Calculated properties

| crystal | space group | case | observed | method | remark | result |
|---|---|---|---|---|---|---|
| Li3 S1 Se3 Ta1 | R3m | - | - | HLE16 | doubtful | mh* (harmonic average over directions) 2.630 mₑ |
| Cl6 Li2 Tc1 | P-31m | - | - | r2SCAN | - | calculated density 2.92 g cm⁻³; ΔE vs. competing phases 71 meV atom⁻¹; E_coh 3.35 eV/atom |
| orthorhombic CsPbBr₃ | Pnma | - | - | r²SCAN+rVV10+SOC | - | enthalpy of formation -1.63 eV/atom |
| B2 Cs2 Li1 Nd1 O6 | Pbcm | - | - | r2SCAN | - | mean on-site force constant Φii of Cs 52 N/m; mean on-site force constant Φii of Li 85 N/m; mean on-site force constant Φii of Nd 212 N/m; mean on-site force constant Φii of B 624 N/m; mean on-site force constant Φii of O 289 N/m |
| cubic Laves phase GdRu₂ | - | - | - | r2SCAN | - | imaginary part of the dielectric constant due to interband transitions at 0.5 eV 41; imaginary part of the dielectric constant due to interband transitions at 0.75 eV 39; imaginary part of the dielectric constant due to interband transitions at 1 eV 51; imaginary part of the dielectric constant due to interband transitions at 1.25 eV 53; imaginary part of the dielectric constant due to interband transitions at 1.5 eV 49; imaginary part of the dielectric constant due to interband transitions at 2 eV 36 |
| ordered Mg₀.₂₅Cd₀.₇₅Se₀.₅Te₀.₅ | P3m1 | - | - | r2SCAN | - | cell length a 4.473 angstrom; c-axis lattice parameter 14.60 angstrom; calculated density 5.085 g cm⁻³; average nearest-neighbor distance 2.708 angstrom |
| Ga3 Lu5 | P6₃/mcm | - | - | r2SCAN | - | Re εr at 633 nm wavelength -2.0; ε″(633 nm) 17 |
| BiCu4O3 | P21/c | - | - | r²SCAN+rVV10 | - | cell volume per atom 13.2 Å³/atom |
| Mg2ZnSeS2 | Cmc21 | Li on Zn's site | - | r²SCAN with HSE06 band edges | further charges may be stable | zero-phonon line (ZPL) for electron capture at q = 0 2.68 eV; structural relaxation energy after a defect of charge 0 captures an electron 0.73 eV; average phonon energy ⟨ħω⟩ for electron trapping at a defect of charge 0 29 meV; lower limit of the Huang-Rhys parameter for electron capture at q = 0 24.9; configuration-coordinate crossing-point barrier for electron capture by the 0 charge state 1.31 eV; emission peak energy for radiative electron capture in charge state 0 1.95 eV |
| Sn3Pt2S10 | C2/m | As substituting for S (site 1 of 5), 1 in 30 | - | MACE-MPA-0+D3(BJ) (machine-learned potential) | - | ΔE_sub 1.69 eV |
| ordered Ga₀.₈Al₀.₂Sb | R3m | Ga on the Al site, under the most favorable growth conditions for the defect | - | r²SCAN+rVV10 with HSE06 band edges | - | formation energy (charge 0, Fermi level at VBM) -0.02 eV |
| Co1 P1 Se1 | Pbca | - | - | r²SCAN+rVV10 | - | enthalpy of formation -0.51 eV/atom |
| P-4m2 Ga2AsP(112) [zincblende (110)] on P-4m2 AlInP2(112) [zincblende (110)], fit 2 | - | - | - | r²SCAN+rVV10 | not checked against measurements | VBM of the film relative to the substrate 0.41 eV; CBM of the film relative to the substrate -0.01 eV |
| Ca1 Sn4 Te5 | I4/m | - | - | HSE06 | - | calculated band gap 0.85 eV |
| TiGeTe6 | C2/m | - | TiGeTe6 (monoclinic): density 6.39 g/cm³ (single crystal, 113 K, X-ray density) | r²SCAN+rVV10 | - | calculated density 6.18 g cm⁻³; ΔE vs. competing phases -13 meV atom⁻¹; E_coh 3.34 eV/atom |
| Al1 La2 N1 Sr1 | P4/mmm | - | - | r²SCAN+rVV10 | - | volume-specific absorption cross-section σ_abs/V of a small sphere in H₂O (400–700 nm) 22 μm²/μm³; volume-specific absorption cross-section σ_abs/V of a small sphere in H₂O (700–1350 nm) 5.7 μm²/μm³ |
| Ca5 Pt2 | C2/c | - | - | r2SCAN | - | percentage lattice strain Δa/a at 1% volume dilatation 0.42; axial strain εb (%) at a volume strain of 1% 0.40; relative change in cell parameter c (%) for a relative volume change of 1% 0.18 |
| Ba2 Ga1 Te5 Y1 | Cmc2₁ | - | - | strained cells' levels (r²SCAN, without spin-orbit coupling) | - | electron deformation potential 3.6 eV |
| Ag1 Au2 Sn1 Te4 | I-42m | - | - | r²SCAN+rVV10 | - | D(EF) 0.44 per eV per atom |
| F2 Mg1 | Pa-3 | - | F2 Mg1 (P42/mnm): cohesive energy 5.08 eV per atom; F2 Mg1 (sellaite, P42/mnm): density 3.177 g/cm³ (X-ray) | r2SCAN | - | calculated density 3.44 g cm⁻³; ΔE vs. competing phases 57 meV atom⁻¹; E_coh 4.93 eV/atom |
| Ge1 Mg2 O4 | Imma | absolute temperature 300 K | - | r2SCAN | - | 3rd-order/2nd-order force ratio in percent for thermal displacements with classical statistics 14; percent of heat-carrying phonon scattering due to four-phonon processes 3; 100 × κC/(κP + κC) 3 |
| Ba3Sc2Cr2Si2O5 | I4/mmm | double counting: following, bands: r2scan, kelvin: 600 | - | r²SCAN+DMFT at 600 K | - | relative DMFT spectral weight of the magnetic ions at the poorer gap edge (taken as 0 for no gap or a gap set by a wide band) 0.00 % |
| ZrSn2O6 | P-31m | electrons | - | r²SCAN+SOC | - | maximum PF/τ at 300 K with a Seebeck coefficient of at least 100 μV/K in magnitude 2.6 ×10¹⁰ W/(m K² s) |
| BaCa3Se4 | P4/mmm | at 4 GPa | - | r2SCAN | - | εs 12.4 |